| compound | space group | system | functional | remark | result |
|---|---|---|---|---|---|
| double perovskite Sr₂MgUO₆ | - | nitrogen substitutional on oxygen (NO), site 4e at 0.18 0.21 0.46, in the growth that favours it most | r2SCAN with HSE06 band edges | further charges may be stable | formation energy with the Fermi level at midgap 3.67 eV |
| Sc₆RhSb₂ | P6̄2m | - | r2SCAN | - | electric field gradient Vzz at Rh 9.86 ×10²¹ V/m²; EFG asymmetry parameter η at the Rh site 0.00; electric field gradient Vzz at Sb -1.02 ×10²¹ V/m²; EFG asymmetry parameter η at the Sb site 0.00; unsigned quadrupole coupling constant (QCC) of Sb 13.4 MHz; highest NQR transition frequency for Sb 4.03 MHz |
| Si₂C₃ | Imma | - | HISS | - | DOS within ~0.2 eV of EF 0.142 states/eV per atom |
| defect chalcopyrite CdAl₂Te₄ | - | tellurium vacancy (VTe) | r2SCAN+rVV10 with HSE06 band edges | - | ZPL position for hole capture by a center of charge -1 1.50 eV; relaxation energy for hole capture in charge state -1 0.40 eV; luminescence band maximum for radiative capture of a hole by the defect with charge -1 1.10 eV; PL FWHM (300 K, hole capture, initial charge -1) 0.35 eV |
| RbTbSe₂ | R3̄m | (0001) surface, outermost layer half a layer of Rb, subsurface Se, from the bulk band edges | r2SCAN+rVV10 | The ionisation energy lies outside the usual range, so it may be wrong; 4f levels left out | CBM depth below vacuum -0.42 eV |
| Tl₅F₃Br₂ | C2/m | - | r2SCAN | - | polycrystalline shear wave velocity 0.685 km/s; elastic Debye temperature θD 75.08 K |
| T′-lanthanum cuprate | I4/mmm | - | r2SCAN | - | single-crystal elastic constant C11 239 GPa; single-crystal elastic constant C12 139 GPa; single-crystal elastic constant C13 72.3 GPa; single-crystal elastic constant C33 222 GPa; single-crystal elastic constant C44 47.7 GPa; single-crystal elastic constant C66 112 GPa |
| CuMgInTe₃ | Cm | - | Boltzmann equation in r2SCAN | - | relative coherence contribution to the lattice thermal conductivity at 300 K (BTE, r2SCAN) 0.66 %; r2SCAN Boltzmann-transport lattice thermal conductivity anisotropy (highest/lowest direction) at 300 K 1.38; lattice contribution to the thermal conductivity along the least conducting axis at 300 K, calculated by solving the BTE with the r²SCAN functional 5.34 W m⁻¹ K⁻¹; r2SCAN BTE mode-averaged phonon linewidth normalized by frequency at 300 K 1.48 %; orientation-averaged phonon thermal conductivity at 300 K from r²SCAN Boltzmann transport calculations 6.17 W m⁻¹ K⁻¹ |
| ScMn₂Si₂ | I4/mmm | - | r2SCAN | - | real part of the dielectric function at 633 nm 2.1; imaginary part of the relative permittivity at 633 nm 19 |
| Ca₄RhPd₃ | P4/mmm | - | r2SCAN | - | atomic volume 20.9 Å³/atom |
| MgZnO₂ | Pmc2₁ | iron substitutional on magnesium (FeMg) | r2SCAN with HSE06 band edges | - | PL FWHM (300 K, hole capture, initial charge 0) 0.61 eV |
| LaZrF₇ | P2₁ | - | HSE06 | - | calculated electronic band gap 8.59 eV |
| W (100) [Im3̄m]/tetragonal TiAlN₂ (001) [rock salt (100)] | - | - | r2SCAN+rVV10 | - | work of separation per unit area 3.89 J/m²; shortest distance across the interface 2.27 angstrom; Φ(W) − Φ(TiAlN₂) 2.54 eV |
| MnHg2In4Pb2 | C2/m | - | r2SCAN | - | atomic volume 25.5 Å³/atom |
| zinc-blende ZnSe | F4̄3m | hafnium substitutional on zinc (HfZn) | DD-RSH-CAM | - | ZPL position for hole capture by a center of charge +1 2.05 eV; relaxation energy for hole capture in charge state +1 0.32 eV; average phonon energy for hole capture in charge state +1 26 meV; lower bound to the Huang-Rhys S factor for hole capture at a centre in charge state +1 12.4; classical barrier ΔEb for non-radiative hole capture in the +1 charge state 2.34 eV; luminescence band maximum for radiative capture of a hole by the defect with charge +1 1.73 eV |
| NaCl-type cerium antimonide | - | (110) surface, 13.3 Å film | PBEsol+SOC | - | DOS within ~0.2 eV of EF 4.528 states/eV per atom; maximum spin magnetic moment on a single atom 0.851 μB; magnitude of the largest atomic orbital magnetic moment 0.886 μB |